| formula | symmetry | system | theory | remark | result |
|---|---|---|---|---|---|
| C12H12ClCuN4O4S4 | #2 | - | r²SCAN+rVV10 | - | m*_DOS,h 9.7 m_e; 300 K effective density of valence-band states N_V 7.6e+20 cm⁻³; energy offset between the first and second valence bands 0.00 eV |
| N-Nb2O5 | - | vacancy-mediated oxygen self-diffusion, ion charge: -2, path: the easiest | HSE06 on a learned potential's paths | - | diffusion energy barrier 0.80 eV |
| Co8Ga3GeMn4 | #166 | - | DFT (r2SCAN) | - | total magnetic moment per atom 1.1 μB per atom |
| BiSnTe | #164 | - | r²SCAN+rVV10 | - | B_0 31 GPa |
| AsCu2LiS4 | #121 | - | r²SCAN shifted to the HSE06 gap | - | zero-frequency electronic refractive index 2.77; ε_∞ 7.66; real refractive index (589 nm) 3.46; long-wavelength refractive-index anisotropy 0.191; birefringence at a wavelength of 589 nm 0.440; threshold energy for direct absorption of 1 per micrometer 1.81 eV |
| Pd3Pb in contact with SiGe(110) | - | - | r²SCAN with HSE06 band edges | this method failed its lab check | n-type SBH 0.75 eV; p-type SBH 0.28 eV |
| Zn2AlCr3S8 | R-3m | at 600 K | DFT (r2SCAN) | - | third-order anharmonic force in classically sampled thermal configurations as a percent of the harmonic force 22; four-phonon scattering as a percentage of all scattering of heat-carrying phonons 9; percent of lattice heat conduction due to interband phonon tunneling 4 |
| CuO6WZn2 | #1 | - | DFT (r2SCAN) | - | Cu-projected spin moment magnitude from a calculation with spin-orbit coupling 0.66 μ_B |
| Cr2TaTe6 | #12 | - | r²SCAN+rVV10 | - | mean Bader charge on chromium atoms 0.95 e; mean Bader charge on tantalum atoms 1.42 e; mean Bader charge on tellurium atoms -0.55 e |
| beta-As2Te3 | R-3m | - | r²SCAN+D4 | - | energy of exfoliation 18.4 meV Å⁻²; IP of the freestanding monolayer 4.981 eV; areal magnetization of an isolated monolayer 0 μB per nm²; calculated offset of the lowest direct gap above the band gap E_g in a free-standing single layer 0.08 eV; calculated bulk-to-monolayer band-gap widening 0.39 eV |
| Mg8SiSn3 | #221 | - | DFT (r2SCAN) | - | density of states effective mass for electrons 1.1 m_e; conduction-band effective DOS at 300 K 2.7e+19 cm⁻³; energy difference between the first and second conduction bands 0.00 eV; hole eff. mass 0.31 m_e; m*_DOS,h 1.3 m_e; 300 K effective density of valence-band states N_V 3.9e+19 cm⁻³ |
| O3SrTi | #11 | - | DFT (r2SCAN) | - | mean on-site force constant Φ_ii of Sr 123 N/m; mean on-site force constant Φ_ii of Ti 505 N/m; mean on-site force constant Φ_ii of O 207 N/m |